With r2SCAN, we obtain for Zr2Ag2Zn15 [R-3m] an imaginary part of the interband dielectric function at 3 eV of 24 and an imaginary part of the interband dielectric function at 5 eV of 7.0.
With r2SCAN, we obtain for ZnS [P3m1] (evaluated at temperature T = 300 K) a phonon frequency below which 50% of the heat is carried of 52 cm⁻¹ and a phonon frequency below which 90% of the heat is carried of 103 cm⁻¹.
Calculations on La3Rh2Zn9 [Immm] with r2SCAN yield an EFG V_zz (Rh) of -4.70 ×10²¹ V/m² and an EFG asymmetry parameter η at the Rh site of 0.92.
With r2SCAN+rVV10, we obtain for Y4PS [C2/m] a maximum spin moment within an atomic sphere of 0.11 μB.
Calculations on Se_Mo in W2MoSe6 [P-6m2] (optimal growth conditions for forming the defect) with r2SCAN+rVV10 with HSE06 band edges yield a ΔH_f (E_F = E_VBM + E_g/2) of 2.99 eV.
Calculations on I-42m Cu2HgSiTe4(110) on P63/mmc WSe2(0001) with r2SCAN+rVV10 yield a work of separation of 0.212 J/m², a shortest nearest-neighbor distance across the interface of 2.47 angstrom and an interface dipole (ID) of 0.589 eV.
Calculations on CsDyCdTe3 [Cmcm] with r2SCAN+rVV10 yield an electron effective mass along the a axis of 0.23 m_0, a c-axis electron effective mass of 1.3 m_0 and a m_e* along b of 2.7 m_0.
Calculations on p-type transport in Sr3Te4O11 [P-1] with r2SCAN + spin-orbit coupling (remark: The holes are so heavy that they may hop rather than move in bands, which the calculation assumes) yield a thermoelectric power at 900 K and a carrier density of 1e+18 cm⁻³ of 771 μV/K, a thermoelectric power at 900 K and a carrier density of 1e+19 cm⁻³ of 572 μV/K, a thermoelectric power at 900 K and a carrier density of 1e+20 cm⁻³ of 373 μV/K and a thermoelectric power at 900 K and a carrier density of 1e+21 cm⁻³ of 166 μV/K.